DFT-r2SCAN gives the (11-2) facet of ferroelastic tripotassium sodium diselenate a surface energy of 0.37 J/m2.
r²SCAN+rVV10 predicts that the (100) surface of sulvanite Cu3NbTe4 (P-43m) has a surface energy of 0.56 J/m2.
r²SCAN+rVV10 gives the (010) surface of Rb6Cr2Se7 (C2) (remark: may be polar) a surface energy of 0.30 J/m2.
MACE-MPA-0 (machine-learned potential) predicts that the (010) facet of BaCoTaO5 (C2/c) (thickness t = 9.5 Å) has a surface energy of 1.43 J/m2.